Simulation summary

According to r²SCAN, MgZrO3 (space group R3c) has a maximum squared thickness-shear coupling factor of 3.3 %, a maximum effective transverse piezoelectric coefficient e31,f of 1.01 C m⁻² and a largest energy harvesting figure of merit e31,f²/ε of 6.2 GPa.
At the HSE06 level, the complex formed by a Mg substitutional on B and a N antisite on the B site in h-boron nitride (space group P63/mmc, no. 194) (remark: Mg_B–N_B(-2) has rearranged away from the named sites; some electrons of Mg_B–N_B(-2) may be the host's own; the host may rearrange around Mg_B–N_B(-2); the host may rearrange around N_B(-1)) shows a pairing energy (energy cost of separating the pair) for (Mg_{B}–N_{B})^2- formed from Mg_{B}^- + N_{B}^- of 0.69 eV.
At the r²SCAN level, HfZrGe4 (space group Amm2, no. 38) shows a mass per unit volume of 8.60 g cm⁻³, a formation energy with respect to competing phases of -1 meV per atom, a cohesive energy of 5.15 eV atom⁻¹ and a density of states at the Fermi level of 0.27 per eV per atom.
According to r²SCAN, VAsO4 (space group P21/c) (at 300 K) has a frequency ω at which the normalized cumulative κL of 100 nm grains reaches 50% of 115 cm^-1 and a frequency ω at which the normalized cumulative κL of 100 nm grains reaches 90% of 404 cm^-1.
According to r²SCAN+rVV10 and r²SCAN, Ba5SnTe6 (space group C2/m, no. 12) has a ν of the strongest IR band of 112 cm^-1, an intensity of the strongest IR band of 286 km/mol, a sum of infrared (IR) band intensities of 2160 km/mol and a highest infrared-active longitudinal optical mode frequency of 143 cm^-1.
According to r²SCAN, V4WS8 (space group P63/mmc, no. 194) has a density of states at the Fermi level of 0.070 per eV per atom.
At the PET-MAD-S 1.6+D3(BJ) (machine-learned potential) level, Ga3AlSe3S (space group P3m1) shows a K0 of 35 GPa.
At the r²SCANh level, CaCu2SiTe4 (space group I-42m, no. 121) shows a calculated band gap of 1.73 eV.
According to r²SCAN+rVV10, TaNi2TeSe2 (space group P21/m, no. 11) has a density of states at the Fermi level of 0.43 per eV per atom.
At the r²SCAN level, marcasite-type ruthenium ditelluride (space group Pnnm, no. 58) shows a formation energy per atom of -0.40 eV atom⁻¹. Measurements on RuTe2 (pyrite type, Pa-3) find a formation enthalpy of -179 kJ/mol (298 K).
At the r²SCAN level, La4PdPt3 (space group Pmm2, no. 25) shows an unscreened Drude ħω_p of 4.90 eV, a lowest principal unscreened plasma frequency of 4.07 eV, a lowest volume plasmon energy Ep of 11.22 eV, a solar absorptivity of the opaque material of 46 %, a T_lum (film thickness 10 nm) of 34 % and a width of the energy range where the principal components of Re ε differ in sign of 0.00 eV.
According to sX-LDA, GeS (germanium monosulfide) (space group P3m1, no. 156) has a calculated band gap of 0.41 eV. In experiments on GeS (Pnma), the band gap is 1.8 eV (300 K).
According to r²SCAN, Ti3Ta2B6 (space group Cmmm) has a ρλ along the worst axis of 25.7 ×10⁻¹⁶ Ω m².
At the r²SCAN level, silicon dissolved at low concentration in HfRhGa (space group P-62m, no. 189) (remark: it replaces Ga; with a chemical potential of -0.73 eV for the replaced atom) shows an enthalpy of dissolution of the solute from its elemental form of -1.15 eV.
At the r²SCAN level, Mg4In3 (space group Immm, no. 71) shows a mean atomic volume of 22.6 Å^3/atom.
At the r²SCAN level, Rb2CdO2 (space group Pbcn) (remark: without LO-TO splitting) shows a highest optical phonon frequency at Γ of 436 cm^-1.
At the OFR2 level, epsilon-Cu3Sn (space group Pmmn) (+2.4% uniaxial strain along [010]) shows a DOS within ~0.2 eV of EF of 0.265 states/eV per atom.
According to HSE06, a MgPdF6(10-11) slab (space group R-3, no. 148) (half a plane of Mg termination above F, from the bulk band edges) has a surface ionization potential of 11.48 eV.
At the r²SCAN level, a MnPtAl(0001) slab (space group P63/mmc, no. 194) shows a specific surface energy of 1.45 J m⁻².
According to RPA@r²SCAN, TaNb7 (space group I4/mmm, no. 139) (remark: doubtful: it includes the strain energy of another functional's geometry) has a formation energy per atom of 0.00 eV atom⁻¹.
At the PET-OMat-S (machine-learned potential) level, Ti2NiAl (space group I4/mmm, no. 139) (remark: without LO-TO splitting) shows a highest optical phonon frequency at Γ of 302 cm^-1.
According to r²SCAN, Lu2WO6 (space group P2/c, no. 13) has a wavenumber shift per unit pressure of the highest-lying mode of 3.6 cm-1/GPa, a mode Grüneisen parameter of the highest-frequency phonon of 0.76, a minimum mode Grüneisen parameter for frequencies at or above 50 cm-1 of -0.3 and a K0 of 178 GPa.
At the r²SCAN level, Ca3Pd5Al2 (space group P4/mbm, no. 127) shows a Ca 3d contribution to N(EF) in states per eV per Ca atom of 0.33, a Pd 4d contribution to N(EF) in states per eV per Pd atom of 0.23 and an Al 3p contribution to N(EF) in states per eV per Al atom of 0.61.
According to a dielectric-dependent hybrid + SOC, the KTa0.5Nb0.5O3/LaGa0.75Y0.25O3 interface on a (001) SrTiO3 substrate (remark: this method failed a lab check: barrier for electrons) has a conduction band lineup (LaGa0.75Y0.25O3 measured from KTa0.5Nb0.5O3) of 3.108 eV.